At the MACE-MPA-0+D3(BJ) (machine-learned potential) level, monoclinic BiSb₃Se₄Te₂ (space group Pm, no. 6) shows a volume of the conventional unit cell (Z = 1) of 285.1 Å³.

According to PET-OMat-S (machine-learned potential), CdBe2HgSe4 (space group I-42m) has a volume of the conventional unit cell of 370.0 Å³ and a number of atoms in the cell of 16.

At the DFT (PBEsol) level, tetragonal FeB (space group I4₁/amd, no. 141) shows a volume of the conventional unit cell of 124.7 Å³, a number of formula units Z of 8 and a volume per atom of 7.795 Å³.

According to PET-MAD-S 1.6 (machine-learned potential), NaGaIn2Br6 (space group R-3) has a volume of the conventional unit cell (hexagonal axes, Z = 3) of 926.1 Å³.

At the DFT (r2SCAN) level, tetragonal Ca₃Mn₂NiSi₃ (space group P4/nmm, no. 129) shows a volume of the conventional unit cell of 358.2 Å³, a number of formula units Z of 2 and a volume per atom of 19.90 Å³.

According to DFT (r2SCAN), orthorhombic Rh₂Sn (space group Pnma, no. 62) has a volume of the conventional unit cell (Z = 4) of 188.6 Å³.

At the rSCAN level, tetragonal AlGaSe₅ (space group I4̄, no. 82) shows a volume of the conventional unit cell (14 atoms) of 353.0 Å³.

According to r2SCAN+U, Mg7VO8 (space group R-3m) has a volume of the conventional unit cell (hexagonal axes) of 900.5 Å³ and a number of atoms in the cell of 96.

At the PET-OMAD-S (machine-learned potential) level, tetragonal TaGa₂Al (space group I4/mmm, no. 139) shows a volume of the conventional unit cell (8 atoms) of 122.7 Å³.

According to DFT (PBEsol), orthorhombic ThSF₂ (space group Pmmn, no. 59) has a volume of the conventional unit cell of 126.6 Å³ and a number of atoms in the cell of 8.

At the DFT (r2SCAN) level, cubic Be₄SeO₃ (space group P4̄3m, no. 215) shows a volume of the conventional unit cell of 73.70 Å³ and a number of formula units Z of 1.

At the DFT (r2SCAN) level, triclinic K₂BiAuO₄ (space group P1̄, no. 2) shows a volume of the conventional unit cell of 312.0 Å³ and a number of formula units Z of 2.

At the HSE06+D3 level, monoclinic AgMn₁₆O₄₈Cl₁₅ (space group Pm, no. 6) shows a volume of the conventional unit cell (Z = 1) of 1389 Å³ and a volume per atom of 17.36 Å³.

At the DFT (PBEsol) level, trigonal ordered In₁.₅Al₁.₅N₂As (space group P3m1, no. 156) shows a volume of the conventional unit cell of 200.1 Å³ and a number of atoms in the cell of 12.

According to MACE-MPA-0 (machine-learned potential), tetragonal HfGeO₄ (space group P4̄m2, no. 115) has a volume of the conventional unit cell (Z = 1) of 64.71 Å³ and a volume per atom of 10.79 Å³.

At the r2SCAN+U level, rhombohedral ScMoO₃(PO₄) (space group R3, no. 146) shows a volume of the conventional unit cell (hexagonal axes, Z = 3) of 527.4 Å³.